Simulation summary

Formula; Symmetry; Theory; Remark; Result
monoclinic ZrO2; P21/c; r2SCANh; -; total spin moment 0.00 μB per formula unit
Mg4Ce2PtCu; Amm2, No. 38; PBEsol+SOC; another spin order may be lower; total spin moment 1.45 μB/formula unit
ThPdAl3; I4mm, No. 107; r2SCAN; -; total magnetic moment 0.00 μB per formula unit
Ni2BeAl; Fm-3m, No. 225; r2SCAN; -; magnetic moment 0.00 μB/formula unit
Ba3PdPt2Mn3Ga3; Cm, No. 8; HSE06; another spin order may be lower; total spin moment 12.16 μB/formula unit
NaSn(HPO4)F; P21/c, No. 14; r2SCAN+rVV10; -; total magnetic moment per formula unit 0.00 Bohr magnetons
tin disulfide; Fd-3m, No. 227; r2SCAN; -; net magnetic moment 0.00 μB/formula unit
La2Rh5Cu5; Pmmm, No. 47; r2SCAN; -; net magnetic moment 0.00 μB per formula unit
Li3Ag2F12; Cmm2; r2SCAN; -; magnetic moment per formula unit 0.00 μB
Rb2AgCrI6; P-3m1, No. 164; MS1; another spin order may be lower; total magnetic moment 3.0 μB per formula unit
CsPd3GeSi; P-6m2, No. 187; r2SCAN; -; net magnetisation 0.00 μB per formula unit
LiMoO2(PO4); Pna21, No. 33; r2SCAN; -; magnetic moment 0.00 μB/formula unit
strontium monobromide; Fm-3m, No. 225; PBE; -; net moment per formula unit 0.00 μB
Rb2MnVO4; I-4, No. 82; r2SCAN; -; net magnetisation 4.0 μB per formula unit
KBaYCl6; P-31c, No. 163; PBE; -; total magnetic moment per formula unit 0.00 μB
PbYMn2Te8; P4mm, No. 99; r2SCAN+rVV10; -; total spin moment 0.00 μB/formula unit
Sc3S4; Fd-3m, No. 227; r2SCAN; the magnetic order is undecided; total magnetic moment per formula unit 0.45 μB
KPrO2; R-3m, No. 166; MS-PBEl; other calculations of this phase find no net moment; total spin moment 2.0 μB per formula unit
UAsSb; P4/nmm, No. 129; PBEsol+D3(BJ); -; magnetic moment 0.00 μB/formula unit
UGe7V8O32; Fmm2, No. 42; r2SCAN+U; the magnetic order is undecided; total magnetic moment per formula unit 10.00 μB
NaRhS2; P-3m1; r2SCAN; -; total spin moment per formula unit 0.00 μB
ZnBeSe2; Pna21, No. 33; r2SCAN; -; net moment 0.00 μB/formula unit
Cs2Hf2O5; C2/m; r2SCAN+rVV10; -; total spin moment 0.00 μB per formula unit
BiSc4Te3; P-3m1, No. 164; r2SCAN+rVV10; -; magnetic moment 0.00 μB/formula unit